DFT results

| compound | symmetry | method | result |
|---|---|---|---|
| orthorhombic AlMo2Ru | Immm | PBEsol | unit cell volume (8 atoms) 114.6 Å³ |
| PtTe | R-3m | r2SCAN+rVV10 | unit cell volume (hexagonal axes, 12 atoms) 275.0 Å³; volume per atom 22.92 Å³ |
| orthorhombic ordered In0.4Ga0.6P | Imm2 | PBEsol | unit cell volume 441.9 Å³; number of atoms in the cell 20 |
| trigonal AlIn2N3 | P-3m1 | MACE-MPA-0 (machine-learned potential) | unit cell volume 68.72 Å³; number of atoms in the cell 6 |